Simulation summary

Calculations on Mn5Ge3B (space group P63/mcm) with DFT (r2SCAN) yield a crystal density of 7.48 g/cc, a signed distance to the hull of all other phases (positive above) of 60 meV atom⁻¹, an atomisation energy per atom of 3.95 eV/atom and a total density of states (TDOS) at EF of 0.34 per eV per atom.
With r2SCAN+rVV10, we obtain for Cs2PtAu2 (space group Cmce) a crystal density of 9.66 g/cc, a signed distance to the hull of all other phases (positive above) of 13 meV atom⁻¹, an atomisation energy per atom of 3.34 eV/atom and a total density of states (TDOS) at EF of 0.29 per eV per atom.
Calculations on Ge13Si27Te60 glass with r2SCAN+rVV10 (remark: a learned potential made the glass) yield a mass per unit volume of 4.564 g/cc, a modulus of elasticity of 19.758 GPa, an average coordination number of 2.797, a mean bond distance of 2.573 Å and a formation energy of 0.034 eV/atom.
Calculations on Cr4K4Te7Se (space group R3m, no. 160) with hybrid DFT (HSE06) yield a crystal density of 4.87 g/cc.
Calculations on AlTlAu2Th (space group P4/nmm, no. 129) with DFT (r2SCAN) yield a crystal density of 12.83 g/cc, a signed distance to the hull of all other phases (positive above) of 65 meV atom⁻¹, an atomisation energy per atom of 4.25 eV/atom and a total density of states (TDOS) at EF of 0.42 per eV per atom.
With hybrid DFT (HSE06), we obtain for Cd2Li2BrCl5 (space group P1, no. 1) a crystal density of 3.635 g/cc, an average nearest-neighbor distance of 2.541 Å, a cell length a of 6.585 Å, a unit-cell parameter b of 6.601 Å, a unit cell dimension c of 7.091 Å and a mean bond length between the Cd site and its 6 nearest neighbours of 2.678 Å.
Calculations on Mn2VLa (space group P21/c, no. 14) with DFT (r2SCAN) yield a crystal density of 6.09 g/cc, a signed distance to the hull of all other phases (positive above) of 47 meV atom⁻¹, an atomisation energy per atom of 3.84 eV/atom and a total density of states (TDOS) at EF of 0.60 per eV per atom.
Calculations on In2B (space group C2) with DFT (PBEsol) yield a crystal density of 6.86 g/cc and a total density of states (TDOS) at EF of 0.31 per eV per atom.